Simulation summary

r2SCAN+rVV10 gives MnInGaS4 (space group R3m) (600 K) a frequency below which heat is carried (50%) of 51 cm-1 and a frequency below which heat is carried (90%) of 111 cm-1.